Simulation summary

[DFT (r2SCAN)] SrAg2GaGe (Imm2): wavelength at the reflectance minimum = 660 nm, reflectance at the local minimum of the reflection spectrum = 49 %